First-principles data

[DFT-PBEsol] tetragonal Li2Sn5 (P4/mbm, no. 127): unit-cell volume (Z = 2) = 321.5 Å³, volume per atom = 22.96 Å³
[DFT-r2SCAN] monoclinic Nb4AsP3 (C2, no. 5): unit cell volume = 261.3 Å³, number of atoms in the cell = 16
[DFT-r2SCAN] TaNi4Ir (F-43m): volume of the conventional unit cell (24 atoms) = 287.0 Å³, volume per atom = 11.96 Å³
[r²SCAN+rVV10] ternary skutterudite Ge3Ir2S3: unit cell volume (hexagonal axes) = 1721 Å³, number of atoms in the cell = 96
[PET-MAD-S 1.6 (machine-learned potential)] monoclinic AgGa2S3I (Cm, no. 8): volume of the unit cell = 345.7 Å³, number of atoms in the cell = 14
[r²SCANh] monoclinic Be2Ge2AsP3 (C2, no. 5): cell volume V (16 atoms) = 286.9 Å³
[DFT-r2SCAN] tetragonal sodium scandium tetrafluoride (I41/a, no. 88): conventional cell volume = 282.5 Å³, number of atoms in the cell = 24
[DFT-r2SCAN] hexagonal Zr5PdSb3 (P63/mcm, no. 193): unit cell volume (18 atoms) = 381.4 Å³
[r²SCAN+U+rVV10] orthorhombic Cu2FeO4 (Imma, no. 74): conventional cell volume (28 atoms) = 283.4 Å³
[DFT-r2SCAN] CaAlB3O7 (Cmme): unit cell volume = 407.5 Å³, number of atoms in the cell = 48, volume per atom = 8.490 Å³
[DFT-PBEsol] monoclinic Y4Ni2Si3Ge (Cm, no. 8): volume of the unit cell = 372.3 Å³, number of atoms in the cell = 20
[DFT-r2SCAN] rhombohedral Ti2InN (R-3m, no. 166): cell volume (hexagonal axes) = 172.2 Å³, number of atoms in the cell = 12